| compound | space group | method | unit cell volume [Å³] | number of atoms in the cell | volume per atom [Å³] |
|---|---|---|---|---|---|
| Mg4SSeTe2 | P3m1 | OFR2 | 225.1 | 8 | 28.14 |